Hg2CdF8 (P-1) / r²SCAN+rVV10 shifted to the HSE06 gap / zero-frequency electronic refractive index 2.08 / optical dielectric constant 4.34 / refractive index at a wavelength of 589 nm 3.95 / static electronic birefringence 0.759 / optical anisotropy Δn (589 nm) 3.553 / E_onset (direct absorption, α = 1/μm) 2.03 eV
MnNi9Ga2 (P4/mmm) / r2SCAN / ε2^inter(0.5 eV) 72 / ε2^inter(0.75 eV) 55 / ε2^inter(1 eV) 46 / ε2^inter(1.25 eV) 33 / ε2^inter(1.5 eV) 36 / ε2^inter(2 eV) 26